2H-MoSe2 (space group P63/mmc), Se on Mo's site, in the growth that favours it most
functional: r2SCAN+rVV10 with HSE06 band edges
remark: further charges may be stable
formation energy with Fermi level at valence band top (charge +2): 3.37 eV
formation energy with Fermi level at valence band top (charge 0): 2.98 eV
formation energy with Fermi level at valence band top (charge -1): 3.73 eV
formation energy with Fermi level at valence band top (charge -2): 5.08 eV